DFT results

r²SCAN gives orthorhombic Zn$_2$Au$_3$Ba$_2$ (Cmcm) a ⟨q$_{Bader}$⟩(Ba) of 1.30 e, a ⟨q$_{Bader}$⟩(Au) of -0.96 e and a ⟨q$_{Bader}$⟩(Zn) of 0.13 e.
r²SCAN+rVV10 predicts that CsNaThI6 (P-31c) has a ⟨q$_{Bader}$⟩(Cs) of 0.84 e, a ⟨q$_{Bader}$⟩(Na) of 0.87 e, a ⟨q$_{Bader}$⟩(Th) of 2.27 e and a ⟨q$_{Bader}$⟩(I) of -0.66 e.
r²SCAN gives orthorhombic IrYbSi (Pnma) a ⟨q$_{Bader}$⟩(Yb) of 1.45 e, a ⟨q$_{Bader}$⟩(Ir) of -1.73 e and a ⟨q$_{Bader}$⟩(Si) of 0.28 e.
r²SCAN gives rhombohedral PtPdSr$_2$O$_6$ (R$\bar{3}$) a ⟨q$_{Bader}$⟩(Sr) of 1.63 e, a ⟨q$_{Bader}$⟩(Pd) of 1.42 e, a ⟨q$_{Bader}$⟩(Pt) of 1.62 e and a ⟨q$_{Bader}$⟩(O) of -1.05 e.
r²SCAN+rVV10 gives orthorhombic PdRbCsBr$_4$ (Pmmm) a ⟨q$_{Bader}$⟩(Cs) of 0.84 e, a ⟨q$_{Bader}$⟩(Rb) of 0.85 e, a ⟨q$_{Bader}$⟩(Pd) of 0.44 e and a ⟨q$_{Bader}$⟩(Br) of -0.53 e.
r²SCAN gives orthorhombic V$_4$Zr$_9$S (Cmcm) a ⟨q$_{Bader}$⟩(Zr) of 0.47 e, a ⟨q$_{Bader}$⟩(V) of -0.61 e and a ⟨q$_{Bader}$⟩(S) of -1.76 e.
r²SCAN gives tetragonal Pt$_6$ZrY (P4/mmm) a ⟨q$_{Bader}$⟩(Y) of 1.80 e, a ⟨q$_{Bader}$⟩(Zr) of 1.96 e and a ⟨q$_{Bader}$⟩(Pt) of -0.63 e.
r²SCAN predicts that Tl3Sc2US6 (C2/m) has a ⟨q$_{Bader}$⟩(Tl) of 0.60 e, a ⟨q$_{Bader}$⟩(Sc) of 1.86 e, a ⟨q$_{Bader}$⟩(U) of 1.98 e and a ⟨q$_{Bader}$⟩(S) of -1.25 e.